ZrVMn [Imma] by DFT-r2SCAN → total spin moment 0.28 μB per formula unit
cubic Br2NaRb [Fd-3m] by r2SCAN+rVV10 → net magnetic moment per formula unit 0.00 μB
monoclinic Ga5Rh4Ru [C2/m] by DFT-PBE → magnetic moment 0.00 μB per formula unit
tetragonal K2NiO2Se2Sr2 [I4/mmm] by rev-vdW-DF2+SOC (remark: another spin order may be lower) → net magnetic moment 1.28 μB per formula unit
orthorhombic F7Mg2Tl3 [Cmmm] by DFT-r2SCAN → net moment per formula unit 0.00 μB
La2Fe3 [P-3m1] by HISS (remark: other calculations of this phase find no net moment) → total magnetic moment per formula unit 5.39 μB
orthorhombic NiO6Pt3 [Cmmm] by r2SCAN+U → magnetic moment per formula unit 0.00 μB
rhombohedral CrKSe2 [R-3m] by DFT-r2SCAN → net magnetic moment 3.0 μB/formula unit
Cs2HfP2 [Ibam] by r2SCAN+rVV10 → magnetic moment per formula unit 0.00 μB
trigonal C24Ga4Li11 [P-3m1] by r2SCAN+rVV10 → total spin moment 0.00 μB per formula unit
cubic K3NbS4 [I-43m] by DFT-HSE06 → total magnetic moment 0.00 μB per formula unit
rhombohedral AlC2LiO6 [R-3] by DFT-r2SCAN → total spin moment 0.00 μB per formula unit
trigonal CrN2Ti [P-3m1] by rSCAN (remark: another spin order may be lower) → magnetic moment 2.63 μB/formula unit
hexagonal Al4AsP3 [P63mc] by r2SCAN+rVV10 → total magnetic moment 0.00 μB per formula unit
cubic CdCo2Ge [Fm-3m] by DFT-r2SCAN (remark: another spin order may be lower) → magnetic moment per formula unit 1.70 μB
cubic Cl6OsRb [F-43m] by r2SCAN+rVV10 → net moment 0.00 μB/formula unit
KAuUTe3 [Cmcm] by r2SCAN+rVV10 → total magnetic moment per formula unit 0.00 μB
tetragonal AgCrF6Fe [P42nm] by PBE+U (remark: another spin order may be lower) → net magnetic moment 7.00 μB per formula unit
cubic Fe3Sn [Pm-3m] by TM → magnetic moment per formula unit 6.94 μB
trigonal Ge2Rh3 [P-3m1] by DFT-r2SCAN → net magnetic moment per formula unit 0.00 μB
Rh2CoAl3 [P4/mmm] by r2SCAN+rVV10 → magnetic moment 0.46 μB per formula unit
monoclinic HNbSe6W2 [Cm] by optB86b-vdW → net moment 0.00 μB/formula unit
Rb2ZnFeO4 [I-4] by DFT-PBE → net moment 0.00 μB/formula unit
monoclinic AsNaO6Ru [C2] by DFT-r2SCAN → total magnetic moment per formula unit 0.00 μB